Within HSE06 with spin–orbit coupling, conduction electrons in InSiTe (R-3m) is found to have a maximum PF/τ at 300 K of 16 ×10¹⁰ W/(m K² s).